Au₃Mg₅ in I4/mcm was studied in DFT (r2SCAN), where its energy above the convex hull equals 0.0 meV/atom, its cohesive energy equals 2.90 eV/atom, its DOS(EF) equals 0.18 per eV per atom, its unrenormalised electronic heat capacity coefficient equals 3.44 mJ/(mol K²), its theoretical density equals 7.90 g/cm3 and its formation energy with SOC equals -0.558 eV/atom.
Within DFT (r2SCAN), Ho₂Ni₁₂P₇ in P6̄ is found to have an energy above the convex hull of 0.0 meV/atom, a DOS(EF) of 0.47 per eV per atom, an unrenormalised electronic heat capacity coefficient of 23.3 mJ/(mol K²) and a theoretical density of 8.16 g/cm3.
BiRhSr in P2₁/m was studied in PBEsol+DMFT, where its γ equals 4.554 mJ/(mol K²).
Within DFT (r2SCAN), CaGaInSr in F4̄3m is found to have an energy above the convex hull of 80 meV/atom, a cohesive energy of 2.75 eV/atom, a DOS(EF) of 0.47 per eV per atom, an unrenormalised electronic heat capacity coefficient of 4.44 mJ/(mol K²) and a theoretical density of 4.48 g/cm3.
CFe₂RuZn in P4/mmm (under 5 GPa) was studied in PBEsol+DMFT, where its γ equals 73.30 mJ/(mol K²).
AgAsEu in P6₃/mmc was studied in DFT (r2SCAN), where its energy above the convex hull equals 0.0 meV/atom, its cohesive energy equals 3.55 eV/atom, its DOS(EF) equals 0.10 per eV per atom, its unrenormalised electronic heat capacity coefficient equals 0.75 mJ/(mol K²) and its theoretical density equals 7.83 g/cm3. When AgAsEu (P63/mmc) is measured, the density is 7.76 g/cm³ (Ni2In type, single crystal, X-ray density, X-ray diffraction).
AlNi₂Pd in P4/mmm (under 7.5 GPa) was studied in PBEsol+DMFT, where its γ equals 19.948 mJ/(mol K²).
Within DFT (r2SCAN), GeSnTb in Cmcm (remark: 4f levels left out) is found to have an energy above the convex hull of 0.0 meV/atom, a DOS(EF) of 0.40 per eV per atom, an unrenormalised electronic heat capacity coefficient of 2.82 mJ/(mol K²), a theoretical density of 8.12 g/cm3 and a formation energy with SOC of -0.697 eV/atom.
AuNiSrZn₂ in Cmcm was studied in PBEsol+DMFT, where its γ equals 6.690 mJ/(mol K²).
Within DFT (r2SCAN), Ba₂Ga₆PdRh in R3̄m is found to have an energy above the convex hull of 34 meV/atom, a cohesive energy of 3.67 eV/atom, a DOS(EF) of 0.35 per eV per atom, an unrenormalised electronic heat capacity coefficient of 8.3 mJ/(mol K²) and a theoretical density of 6.73 g/cm3.
Within PBEsol+DMFT, a two-dimensional crystal of BNbSe in R3̄m (1L) is found to have a γ of 1.659 mJ/(mol K²).
GeRh₂Sn₆ in P3̄m1 was studied in PET-MAD, harmonic, on a structure that the potential relaxed and DFT didn't, where its upper-to-lower edge frequency ratio of the lowest phonon band gap (machine-learning potential, 1 if no gap) equals 1.12, its MLIP zero-point energy E_ZPE equals 24.1 meV/atom and its vibrational entropy at 298 K from a machine-learning potential equals 358.2 J/(mol K).
AgHgO₄V in C2/c was studied in r2SCAN, harmonic, at constant volume, where its constant-volume heat capacity at 298 K (r2SCAN, harmonic approximation) equals 138.6 J/(mol K).
Ni₂Sc₂Sn in P4/mbm was studied in r2SCAN+DMFT at 600 K with a fixed double counting, where its magnetic-ion PDOS normalized to the total DOS at the poorer DMFT gap edge (0 when the gap is absent or determined by a wide band) equals 0.00 % and its electronic heat capacity coefficient by DMFT equals 8.85 mJ/(mol K²).
CoCuLa₈Rh₂ in P2/m was studied in DFT (r2SCAN), where its energy above the convex hull equals 90 meV/atom, its cohesive energy equals 4.52 eV/atom, its DOS(EF) equals 0.92 per eV per atom, its unrenormalised electronic heat capacity coefficient equals 26.0 mJ/(mol K²) and its theoretical density equals 6.35 g/cm3.
Within DFT (r2SCAN), Ta4FeRu3 in I4/mmm is found to have an energy above the convex hull of 44 meV/atom, a cohesive energy of 7.23 eV/atom, a DOS(EF) of 0.66 per eV per atom, an unrenormalised electronic heat capacity coefficient of 12.48 mJ/(mol K²), a theoretical density of 14.55 g/cm3 and a formation energy with SOC of -0.318 eV/atom.
Within DFT (r2SCAN), CdGaSm in P6̄2m is found to have an energy above the convex hull of 0.0 meV/atom, a DOS(EF) of 0.13 per eV per atom, an unrenormalised electronic heat capacity coefficient of 0.87 mJ/(mol K²) and a theoretical density of 8.04 g/cm3.
Ac₂CrMnO₆ in Cmmm was studied in r2SCAN+U, where its energy above the convex hull equals 32 meV/atom, its DOS(EF) equals 0.04 per eV per atom, its unrenormalised electronic heat capacity coefficient equals 1.0 mJ/(mol K²), its theoretical density equals 8.79 g/cm3 and its formation energy with SOC equals -3.071 eV/atom.
Au₂GaRuSc₄ in R3̄m was studied in PBEsol+DMFT, where its γ equals 12.048 mJ/(mol K²).
Within DFT (r2SCAN), B₂FeRu₅Y₂ in P4/mbm is found to have an energy above the convex hull of 33 meV/atom, a cohesive energy of 6.05 eV/atom, a DOS(EF) of 0.72 per eV per atom, an unrenormalised electronic heat capacity coefficient of 16.9 mJ/(mol K²) and a theoretical density of 9.11 g/cm3.
AlCo₆Sn₅ in Cmmm was studied in PBEsol+DMFT, where its γ equals 65.80 mJ/(mol K²).
Within PBEsol+DMFT, the (11-20) surface of YFeGe2 in R-3m (6.0 Å film) (remark: not the ground state) is found to have a γ of 37.076 mJ/(mol K²).
Within DFT (r2SCAN), CuGa₂Sc₃ in P4/mmm is found to have an energy above the convex hull of 46 meV/atom, a cohesive energy of 4.14 eV/atom, a DOS(EF) of 0.52 per eV per atom, an unrenormalised electronic heat capacity coefficient of 7.38 mJ/(mol K²) and a theoretical density of 5.16 g/cm3.
Within PBEsol+DMFT, OPtTi₂Zr in I4/mcm is found to have a γ of 11.670 mJ/(mol K²).
Within DFT (r2SCAN), Ni₂Y₂Zn in C2/c is found to have an energy above the convex hull of 8 meV/atom, a cohesive energy of 4.22 eV/atom, a DOS(EF) of 0.61 per eV per atom, an unrenormalised electronic heat capacity coefficient of 7.15 mJ/(mol K²) and a theoretical density of 6.52 g/cm3.
Within r2SCAN+U, O₅VY₂ in C2/c is found to have a molar heat capacity at constant volume at 50 K of 24.0 J/(mol K), a molar heat capacity at constant volume at 100 K of 68.0 J/(mol K), a molar heat capacity at constant volume at 200 K of 126.4 J/(mol K), a molar heat capacity at constant volume at 298 K of 155.2 J/(mol K), a molar heat capacity at constant volume at 600 K of 185.6 J/(mol K) and a molar heat capacity at constant volume at 1000 K of 194.4 J/(mol K).
Within DFT (r2SCAN), Pd₅SnY₆ in Cmmm is found to have an energy above the convex hull of 73 meV/atom, a cohesive energy of 4.89 eV/atom, a DOS(EF) of 0.62 per eV per atom, an unrenormalised electronic heat capacity coefficient of 17.4 mJ/(mol K²), a theoretical density of 7.34 g/cm3 and a formation energy with SOC of -0.845 eV/atom.
Within r2SCAN+rVV10, Cs₂DyPu₂S₆ in C2/m (remark: 4f levels left out) is found to have an energy above the convex hull of 3 meV/atom, a DOS(EF) of 0.56 per eV per atom, an unrenormalised electronic heat capacity coefficient of 14.5 mJ/(mol K²), a theoretical density of 5.32 g/cm3 and a total magnetization excluding 4f moments of 9 μB per formula unit.
Cu₁₀LaSc in Pmmm was studied in DFT (r2SCAN), where its energy above the convex hull equals 18 meV/atom, its cohesive energy equals 4.05 eV/atom, its DOS(EF) equals 0.54 per eV per atom, its unrenormalised electronic heat capacity coefficient equals 15.2 mJ/(mol K²) and its theoretical density equals 7.77 g/cm3.
La2AuIn8 in P4/mmm was studied in DFT (r2SCAN), where its energy above the convex hull equals 20 meV/atom, its cohesive energy equals 3.27 eV/atom, its DOS(EF) equals 0.43 per eV per atom, its unrenormalised electronic heat capacity coefficient equals 11.2 mJ/(mol K²), its theoretical density equals 8.04 g/cm3 and its formation energy with SOC equals -0.508 eV/atom.
Within a learned potential, harmonic, on a structure that the potential relaxed and DFT didn't, In₄PdSr in Cmcm is found to have an upper-to-lower edge frequency ratio of the lowest phonon band gap (machine-learning potential, 1 if no gap) of 1, a MLIP zero-point energy E_ZPE of 19.4 meV/atom and a vibrational entropy at 298 K from a machine-learning potential of 267.6 J/(mol K).
Hf2V3MnH2 in C2/m (double counting: fixed, bands: r2scan, kelvin: 600) was studied in r2SCAN+DMFT at 600 K with a fixed double counting, where its magnetic-ion PDOS normalized to the total DOS at the poorer DMFT gap edge (0 when the gap is absent or determined by a wide band) equals 0.00 % and its electronic heat capacity coefficient by DMFT equals 8.8 mJ/(mol K²).